Hole-type charge carriers in orthorhombic YVO2(SeO3)2 [Aem2, #39] was studied in r2SCAN + spin-orbit coupling, where its Seebeck coefficient at 300 K (doping 1e+18 per cm³) equals 596 μV/K, its Seebeck coefficient at 300 K (doping 1e+19 per cm³) equals 398 μV/K, its Seebeck coefficient at 300 K (doping 1e+20 per cm³) equals 200 μV/K and its Seebeck coefficient at 300 K (doping 1e+21 per cm³) equals 38 μV/K.

Within HSE06 + spin-orbit coupling, electron transport in tetragonal Ag2HgSnS4 [I-42m, #121] is found to have a Seebeck coefficient at 300 K (doping 1e+18 per cm³) of -241 μV/K, a Seebeck coefficient at 300 K (doping 1e+19 per cm³) of -88 μV/K and a Seebeck coefficient at 300 K (doping 1e+20 per cm³) of -26 μV/K.

Within r2SCAN + spin-orbit coupling, electron transport in cubic Cu3TaTe4 [P-43m, #215] (remark: The undoped crystal's own electrons and holes change the coefficient by 10 μV/K or more up to 10¹⁸ per cm³ at 900 K, and the second set's often at heavier doping and lower temperature too. Those values hang on the gap, and on giving electrons and holes the same relaxation time. r2SCAN usually makes a gap too narrow. HSE06 gives these bands a gap of 1.58 eV) is found to have a Seebeck coefficient at 300 K (doping 1e+18 per cm³) of -618 μV/K, a Seebeck coefficient at 300 K (doping 1e+19 per cm³) of -420 μV/K, a Seebeck coefficient at 300 K (doping 1e+20 per cm³) of -225 μV/K and a Seebeck coefficient at 300 K (doping 1e+21 per cm³) of -66 μV/K.

Hole-type charge carriers in monoclinic YAgSn2Se4 [P2/m, #10] was studied in r2SCAN + spin-orbit coupling (remark: The undoped crystal's own electrons and holes change the coefficient by 10 μV/K or more up to 10¹⁸ per cm³ at 600 K and up to 10¹⁹ at 900 K, and the second set's often at heavier doping and lower temperature too. Those values hang on the gap, and on giving electrons and holes the same relaxation time. r2SCAN usually makes a gap too narrow. HSE06 gives these bands a gap of 0.90 eV), where its Seebeck coefficient at 300 K (doping 1e+18 per cm³) equals 530 μV/K, its Seebeck coefficient at 300 K (doping 1e+19 per cm³) equals 336 μV/K, its Seebeck coefficient at 300 K (doping 1e+20 per cm³) equals 162 μV/K and its Seebeck coefficient at 300 K (doping 1e+21 per cm³) equals 44 μV/K.

Within HSE06 + spin-orbit coupling, electron transport in orthorhombic SrTiSi2O7 [Cmcm, #63] is found to have a Seebeck coefficient at 300 K (doping 1e+18 per cm³) of -722 μV/K, a Seebeck coefficient at 300 K (doping 1e+19 per cm³) of -523 μV/K, a Seebeck coefficient at 300 K (doping 1e+20 per cm³) of -327 μV/K and a Seebeck coefficient at 300 K (doping 1e+21 per cm³) of -147 μV/K.

Within HSE06 + spin-orbit coupling, hole-type charge carriers in cubic YRhTe [F-43m, #216] is found to have a Seebeck coefficient at 300 K (doping 1e+18 per cm³) of 361 μV/K, a Seebeck coefficient at 300 K (doping 1e+19 per cm³) of 180 μV/K and a Seebeck coefficient at 300 K (doping 1e+20 per cm³) of 64 μV/K.

Within r2SCAN + spin-orbit coupling, electron transport in monoclinic BaTiV2O8 [C2/m, #12] is found to have a Seebeck coefficient at 300 K (doping 1e+18 per cm³) of -552 μV/K, a Seebeck coefficient at 300 K (doping 1e+19 per cm³) of -356 μV/K, a Seebeck coefficient at 300 K (doping 1e+20 per cm³) of -172 μV/K and a Seebeck coefficient at 300 K (doping 1e+21 per cm³) of -34 μV/K.

Hole-type charge carriers in cubic LaPdBi [F-43m, #216] was studied in r2SCAN + spin-orbit coupling (remark: The undoped crystal's own electrons and holes change the coefficient by 10 μV/K or more up to 10¹⁸ per cm³ at 300 K, up to 10¹⁹ at 600 K and up to 10²⁰ at 900 K, and the second set's often at heavier doping and lower temperature too. Those values, of which some even have their sign reversed, hang on the gap, and on giving electrons and holes the same relaxation time. HSE06 gives these bands a gap of 0.24 eV), where its Seebeck coefficient at 300 K (doping 1e+18 per cm³) equals 207 μV/K, its Seebeck coefficient at 300 K (doping 1e+19 per cm³) equals 180 μV/K and its Seebeck coefficient at 300 K (doping 1e+20 per cm³) equals 57 μV/K.

Within HSE06 + spin-orbit coupling, hole-type charge carriers in monoclinic Sr2IrNbO6 [C2/m, #12] is found to have a Seebeck coefficient at 300 K (doping 1e+18 per cm³) of 725 μV/K, a Seebeck coefficient at 300 K (doping 1e+19 per cm³) of 527 μV/K, a Seebeck coefficient at 300 K (doping 1e+20 per cm³) of 331 μV/K and a Seebeck coefficient at 300 K (doping 1e+21 per cm³) of 149 μV/K.

Within HSE06 + spin-orbit coupling, electron transport in monoclinic CaGeO3 [C2/c, #15] is found to have a Seebeck coefficient at 300 K (doping 1e+18 per cm³) of -387 μV/K, a Seebeck coefficient at 300 K (doping 1e+19 per cm³) of -198 μV/K and a Seebeck coefficient at 300 K (doping 1e+20 per cm³) of -61 μV/K.

Hole-type charge carriers in monoclinic ScWN3 [P21/m, #11] was studied in HSE06 + spin-orbit coupling, where its Seebeck coefficient at 300 K (doping 1e+18 per cm³) equals 693 μV/K, its Seebeck coefficient at 300 K (doping 1e+19 per cm³) equals 494 μV/K, its Seebeck coefficient at 300 K (doping 1e+20 per cm³) equals 296 μV/K and its Seebeck coefficient at 300 K (doping 1e+21 per cm³) equals 102 μV/K.

Electron transport in rhombohedral BiInSe2 [R3m, #160] was studied in r2SCAN + spin-orbit coupling (remark: The undoped crystal's own electrons and holes change the coefficient by 10 μV/K or more up to 10¹⁸ per cm³ at 300 K, up to 10¹⁹ at 600 K and up to 10²⁰ at 900 K, and the second set's often at heavier doping and lower temperature too. Those values, of which some even have their sign reversed, hang on the gap, and on giving electrons and holes the same relaxation time. r2SCAN usually makes a gap too narrow. HSE06 gives these bands a gap of 0.20 eV), where its Seebeck coefficient at 300 K (doping 1e+18 per cm³) equals -322 μV/K, its Seebeck coefficient at 300 K (doping 1e+19 per cm³) equals -153 μV/K, its Seebeck coefficient at 300 K (doping 1e+20 per cm³) equals -87 μV/K and its Seebeck coefficient at 300 K (doping 1e+21 per cm³) equals -37 μV/K.

Holes in PbV2O6 [C2/m] was studied in HSE06 + spin-orbit coupling, where its Seebeck coefficient at 300 K (doping 1e+18 per cm³) equals 712 μV/K, its Seebeck coefficient at 300 K (doping 1e+19 per cm³) equals 514 μV/K, its Seebeck coefficient at 300 K (doping 1e+20 per cm³) equals 315 μV/K and its Seebeck coefficient at 300 K (doping 1e+21 per cm³) equals 117 μV/K.

Hole-type charge carriers in rhombohedral CaSb2Te4 [R-3m, #166] was studied in HSE06 + spin-orbit coupling, where its Seebeck coefficient at 300 K (doping 1e+18 per cm³) equals 349 μV/K, its Seebeck coefficient at 300 K (doping 1e+19 per cm³) equals 184 μV/K and its Seebeck coefficient at 300 K (doping 1e+20 per cm³) equals 82 μV/K.

Within HSE06 + spin-orbit coupling, hole-type charge carriers in orthorhombic K3LiP2O7 [C2221, #20] (remark: The holes are so heavy that they may hop rather than move in bands, which the calculation assumes) is found to have a Seebeck coefficient at 300 K (doping 1e+18 per cm³) of 768 μV/K, a Seebeck coefficient at 300 K (doping 1e+19 per cm³) of 569 μV/K, a Seebeck coefficient at 300 K (doping 1e+20 per cm³) of 371 μV/K and a Seebeck coefficient at 300 K (doping 1e+21 per cm³) of 175 μV/K.

Within HSE06 + spin-orbit coupling, electron transport in orthorhombic YPtGe2 [Immm, #71] is found to have a Seebeck coefficient at 300 K (doping 1e+18 per cm³) of 4 μV/K, a Seebeck coefficient at 300 K (doping 1e+19 per cm³) of 4 μV/K, a Seebeck coefficient at 300 K (doping 1e+20 per cm³) of 4 μV/K and a Seebeck coefficient at 300 K (doping 1e+21 per cm³) of 4 μV/K.

Electrons in ScMo2O7F [P2/c] was studied in r2SCAN + spin-orbit coupling, where its Seebeck coefficient at 300 K (doping 1e+18 per cm³) equals -608 μV/K, its Seebeck coefficient at 300 K (doping 1e+19 per cm³) equals -410 μV/K, its Seebeck coefficient at 300 K (doping 1e+20 per cm³) equals -213 μV/K and its Seebeck coefficient at 300 K (doping 1e+21 per cm³) equals -43 μV/K.

Hole-type charge carriers in orthorhombic RbCu2TaTe4 [Ama2, #40] was studied in HSE06 + spin-orbit coupling, where its Seebeck coefficient at 300 K (doping 1e+18 per cm³) equals 515 μV/K, its Seebeck coefficient at 300 K (doping 1e+19 per cm³) equals 319 μV/K, its Seebeck coefficient at 300 K (doping 1e+20 per cm³) equals 143 μV/K and its Seebeck coefficient at 300 K (doping 1e+21 per cm³) equals 47 μV/K.

Within r2SCAN + spin-orbit coupling, hole-type charge carriers in ilmenite-type LiAsO3 [R-3, #148] is found to have a Seebeck coefficient at 300 K (doping 1e+18 per cm³) of 808 μV/K, a Seebeck coefficient at 300 K (doping 1e+19 per cm³) of 610 μV/K, a Seebeck coefficient at 300 K (doping 1e+20 per cm³) of 412 μV/K and a Seebeck coefficient at 300 K (doping 1e+21 per cm³) of 217 μV/K.

Electrons in BaCaAg2P2 [P-3m1] was studied in HSE06 + spin-orbit coupling, where its Seebeck coefficient at 300 K (doping 1e+18 per cm³) equals -538 μV/K, its Seebeck coefficient at 300 K (doping 1e+19 per cm³) equals -342 μV/K, its Seebeck coefficient at 300 K (doping 1e+20 per cm³) equals -162 μV/K and its Seebeck coefficient at 300 K (doping 1e+21 per cm³) equals -55 μV/K.

Within r2SCAN + spin-orbit coupling, electron transport in trigonal KNaSO4 [P-3m1, #164] is found to have a Seebeck coefficient at 300 K (doping 1e+18 per cm³) of -413 μV/K, a Seebeck coefficient at 300 K (doping 1e+19 per cm³) of -222 μV/K and a Seebeck coefficient at 300 K (doping 1e+20 per cm³) of -73 μV/K.

Within r2SCAN + spin-orbit coupling, electron transport in orthorhombic InSbS3 [Pnma, #62] is found to have a Seebeck coefficient at 300 K (doping 1e+18 per cm³) of -458 μV/K, a Seebeck coefficient at 300 K (doping 1e+19 per cm³) of -263 μV/K, a Seebeck coefficient at 300 K (doping 1e+20 per cm³) of -96 μV/K and a Seebeck coefficient at 300 K (doping 1e+21 per cm³) of -21 μV/K.

Within HSE06 + spin-orbit coupling, electrons in BaSrS2 [R-3m] is found to have a Seebeck coefficient at 300 K (doping 1e+18 per cm³) of -498 μV/K, a Seebeck coefficient at 300 K (doping 1e+19 per cm³) of -302 μV/K, a Seebeck coefficient at 300 K (doping 1e+20 per cm³) of -126 μV/K and a Seebeck coefficient at 300 K (doping 1e+21 per cm³) of -32 μV/K.

Hole-type charge carriers in monoclinic Cu2Al2Te3Se [C2, #5] was studied in HSE06 + spin-orbit coupling, where its Seebeck coefficient at 300 K (doping 1e+18 per cm³) equals 437 μV/K, its Seebeck coefficient at 300 K (doping 1e+19 per cm³) equals 254 μV/K, its Seebeck coefficient at 300 K (doping 1e+20 per cm³) equals 115 μV/K and its Seebeck coefficient at 300 K (doping 1e+21 per cm³) equals 42 μV/K.